KNaPuCl₆ [Cm, no. 8], under biaxial strain of +2% in the (001) plane
functional: DFT (PBEsol)
longest K–X distance (X = first-shell neighbor): 3.185 Å
perpendicular strain ε⊥ along the (001) normal: -1.583 %

YMgIr2Ga2 [P-3m1]
functional: DFT (r2SCAN)
number of 4d electrons per yttrium atom in filled states: 2.0
Y 4d-band center vs. EF (occupied states): -2.58 eV
number of 5d electrons per iridium atom in filled states: 8.2
Ir 5d-band center vs. EF (occupied states): -2.77 eV
number of 4s electrons per gallium atom in filled states: 1.2
Ga 4s-band center vs. EF (occupied states): -7.31 eV

Au₃NbTe₄ [P-43m, no. 215], substitutional I impurity at the Te site, at the chemical potential limit most favorable to the defect
functional: r2SCAN+rVV10 with HSE06 band edges
formation energy at the VBM for charge state +1: 1.21 eV
formation energy at the VBM for charge state 0: 2.10 eV
formation energy at the VBM for charge state -1: 3.23 eV
formation energy at the VBM for charge state -3: 6.55 eV

Mo₃Pt₅ [P4/mmm, no. 123]
functional: DFT (PBEsol)
bulk modulus B0: 290 GPa

ScAl4Bi4 [P2/m]
functional: r2SCAN+rVV10
mean atomic volume: 26 A^3/atom

Mg₃Se₂S [Cc, no. 9]
functional: DFT (r2SCAN)
phononic thermal conductivity κph parallel to the crystallographic a axis at 300 K from the BTE at the r2SCAN level: 13.73 W/m-K
b-axis lattice thermal conductivity at 300 K from the Boltzmann transport equation with r2SCAN: 11.59 W/m-K
r2SCAN BTE lattice thermal conductivity along c at 300 K: 13.63 W/m-K
phonon mean-free-path at a normalised accumulated thermal conductivity of 0.5 at 300 K (Peierls–Boltzmann equation, r²SCAN): 136.6 nm
isotopically pure average lattice thermal conductivity at 300 K (r2SCAN, BTE): 13.46 W/m-K
r2SCAN BTE 4ph share of heat-carrying phonon scattering at T = 300 K: 9.7 %

ZnSnBi₂ [Pmmn, no. 59], uniaxial strain ε = +1% along [001]
functional: hybrid DFT (HSE06)
D(E) averaged from about 0.2 eV below to about 0.2 eV above EF: 0.386 states/eV per atom

β-Ga2O3/β-Al0.25Ga1.75O3 on β-AlGaO3(001)
functional: a dielectric-dependent hybrid + SOC
remark: this method failed a lab check: barrier for holes
valence band discontinuity ΔEv (positive if higher in β-Ga₂O₃): -0.002 eV

Ba₅SrIn₆ [Immm, no. 71]
functional: DFT (r2SCAN)
shear modulus G: 15.3 GPa
elastic modulus (E): 37.8 GPa
transverse contraction ratio: 0.24
D_calc: 5.32 g/cm³
bulk modulus: 23.8 GPa
A^U: 0.79

Ti₅VAg₈ [Cmmm, no. 65], under biaxial strain of -2.4% in the (001) plane
functional: DFT (PBEsol)
remark: not the ground state
total magnetic moment per atom: 0.1 Bohr magnetons per atom

CoRuF6 [R-3]
functional: r2SCAN+U
bulk modulus B0: 36 GPa

Ho5NiPb3 [P63/mcm]
functional: DFT (r2SCAN)
unscreened Drude plasma energy: 2.29 eV
lowest principal unscreened plasma frequency: 1.77 eV
lowest bulk plasmon energy: 12.95 eV
solar absorptance of an opaque sample: 48 %
visible light transmittance of a 10 nm film: 29 %
hyperbolic bandwidth: 0.00 eV

LiNi6O6F [I4/mmm]
functional: r2SCAN+U
energy above the convex hull: 30 meV atom⁻¹
D_calc: 6.20 g/cm³

MnAu₂Ga [Fm-3m, no. 225], uniaxial strain ε = -1.2% along [110]
functional: DFT (r2SCAN)
remark: doubtful: the k-mesh, or the interpolation on it, may be too coarse
E_strained − E_unstrained: 0.529 meV atom⁻¹
uniaxial tensile stress (negative in compression): -0.591 GPa

Zr₂NbAg(110) surface [P4/mmm, no. 123], 7.2-Å-thick slab
functional: DFT (r2SCAN)
D(E) averaged from about 0.2 eV below to about 0.2 eV above EF: 1.417 states/eV per atom

L12 Pd₃Sn [Pm-3m, no. 221]
functional: DFT (r2SCAN)
transport spin polarization (negative if minority spins dominate): 0.00 %
minimum plasma energy ħω_p over all directions: 2.21 eV
maximum plasma frequency over all directions: 2.21 eV
bulk resistivity times mean free path, ρ0λ: 45.9 10⁻¹⁶ Ω m²
ρ0λ along the optimal transport axis: 45.9 10⁻¹⁶ Ω m²
worst-axis ρλ product: 45.9 10⁻¹⁶ Ω m²

LaScZn₁₇ [R3m, no. 160]
functional: DFT (r2SCAN)
stiffness coefficient c11: 173 GPa
stiffness coefficient c12: 57.8 GPa
stiffness coefficient c13: 46.9 GPa
stiffness coefficient c33: 184 GPa
stiffness coefficient c44: 57.1 GPa
stiffness coefficient c14: -1.6 GPa

Ca5GeSe6 [C2/m]
functional: hybrid DFT (HSE06)
calculated Eg: 2.9 eV

Ca₅Bi₃F [I4/mcm, no. 140], substitutional La impurity at the Ca site, 4c position, (x, y, z) = (0, 0, 0)
functional: r2SCAN+rVV10 with HSE06 band edges
ε(+/0) − Ev: 0.42 eV
Ec − ε(+/0): 0.01 eV

TcAl₄ [Cm, no. 8]
functional: DFT (r2SCAN)
bulk modulus B0: 135 GPa

Na4ScIn3S8 [R-3m]
functional: DFT (r2SCAN)
electron effective mass: 0.50 mₑ

TiNbN2 [I41/amd]
functional: DFT (r2SCAN)
mean atomic volume: 10 A^3/atom

WCoCu [I4mm, no. 107]
functional: vdW-DF-cx
D(E) averaged from about 0.2 eV below to about 0.2 eV above EF: 0.706 states/eV per atom
average band velocity magnitude at EF: 1.822 10⁵ m/s

Sr3Au2Sn2 [C2/m]
functional: DFT (r2SCAN)
total DOS at the Fermi energy calculated with SOC: 0.38 per eV per atom

cubic scandium mononitride
functional: DD-RSH-CAM
calculated Eg: 0.9 eV
measured: band gap = 0.9 eV

Hf₂MnRh [P4/mmm, no. 123], uniaxial strain ε = +1.6% along [110]
functional: DFT (PBEsol)
remark: without LO-TO splitting
highest Γ-point phonon frequency: 238 cm-1

HfTi₂C₂(10-11) surface [R-3m, no. 166], outermost layer Ti, subsurface C and Hf
functional: DFT (r2SCAN)
WF: 3.2 eV

Fr₂NaAmCl₆ [Fm-3m, no. 225]
functional: r2SCAN+rVV10
energy above the convex hull: 0.0 meV atom⁻¹
D_calc: 4.85 g/cm³
formation energy per atom including spin-orbit coupling: -2.376 eV per atom

CsYSe₃O₈ [P-1, no. 2]
functional: DFT (r2SCAN)
calculated Eg: 4.2 eV

YAlTeO6 [P-31c], Cr on Te's site
functional: hybrid DFT (HSE06)
remark: further charges may be stable
ε(2-/3-) − Ev: 3.86 eV
Ec − ε(2-/3-): 1.78 eV
ε(3-/4-) − Ev: 5.31 eV
Ec − ε(3-/4-): 0.33 eV

CrMn₂Ga [Fm-3m, no. 225]
functional: DFT (PBEsol)
remark: doubtful
softest optical mode frequency at q = 0 (negative if unstable): 135.4 cm-1

NH4I3 [Pnma]
functional: r2SCAN+rVV10 shifted to the HSE06 gap
refractive index in the long-wavelength limit: 2.35
electronic dielectric constant: 5.50
589 nm refractive index: 2.70
static electronic birefringence: 0.868
birefringence at 589 nm: 1.363
direct absorption edge (α = 1 μm⁻¹): 2.65 eV